* Zn$_{2}$Hg$_{3}$S$_{2}$Te$_{3}$ (Cm): r²SCAN density 6.884 g/cm³, mean distance to the nearest neighbour 2.543 Å, lattice constant a 22.52 Å, lattice constant b 4.294 Å, lattice constant c 6.106 Å, β of the conventional cell 105.4 °
* Fe$_{2}$BiSbO$_{8}$ (Immm): SevenNet-l3i5 (machine-learned potential) (remark: not the ground state) shear modulus (Hill average) 67.44 GPa, Young's modulus (Hill average) 177.7 GPa, highest zone-centre vibration of the computed cell 662.6 cm⁻¹, Poisson's ratio (Hill average) 0.317, longitudinal speed of sound in a polycrystal 6.213 km/s, transverse speed of sound in a polycrystal 3.214 km/s
* ScAu$_{2}$Si (Cmcm): r²SCAN electrons per atom (filled shells, Sc 3d) 1.9, band centre from the Fermi level (filled shells, Sc 3d) -2.41 eV, electrons per atom (filled shells, Au 5d) 9.6, band centre from the Fermi level (filled shells, Au 5d) -5.51 eV, electrons per atom (filled shells, Si 3p) 3.4, band centre from the Fermi level (filled shells, Si 3p) -4.05 eV
* LaPd$_{5}$InP$_{2}$ (P4/mmm): r²SCAN reflectance (450 nm) 49 %, reflectance (550 nm) 55 %, reflectance (633 nm) 60 %, reflectance (650 nm) 60 %